Compound  Space group  Theory  Energy width ΔE of the hyperbolic window [eV]  Mean imaginary part of the interband dielectric function from 800 to 2500 nm
orthorhombic Dy2CuGe6  Amm2  DFT-r2SCAN  0.00  51
tetragonal Sc3Zn2Al  P4/mmm  DFT-r2SCAN  0.00  15
Sr3Pd2Sn3  C2/m  DFT-r2SCAN  0.00  33
tetragonal Ba2Pd4Ga3Sn  P-4m2  DFT-r2SCAN  0.00  40
orthorhombic CaMg2Zn  Cmcm  DFT-r2SCAN  0.00  43
CaNi6Cu6  Immm  DFT-r2SCAN  0.00  42
monoclinic SrPt2InSn  P21/m  DFT-r2SCAN  0.00  39
tetragonal Ba4ZnIn  P4/mmm  r²SCAN+rVV10  0.00  26
orthorhombic Rh5AgZn6  Immm  DFT-r2SCAN  0.00  22
monoclinic AgZnGa2  C2/c  DFT-r2SCAN  0.00  73
orthorhombic Ca6PdAg5  Cmmm  DFT-r2SCAN  0.00  8.5
hexagonal Mg2NiGa  P63/mmc  DFT-r2SCAN  0.49  22
tetragonal Nb2W3  I4/mmm  DFT-r2SCAN  0.00  34
ErCo3B2  P6/mmm  DFT-r2SCAN  0.00  34
tetragonal Sc2MgRh3  P4/mmm  DFT-r2SCAN  0.00  37
orthorhombic InGa3Sn2  Cmmm  DFT-r2SCAN  0.00  66